Computed values

orthorhombic Mg2PSb3 (space group Cmc2_1, No. 36) by DFT (r2SCAN) -> cell volume 748.7 Å³, number of formula units Z 4, volume per atom 31.20 Å³
cubic SrLaCdIn (space group F-43m, No. 216) by DFT (r2SCAN) -> cell volume 509.1 Å³, number of atoms in the cell 16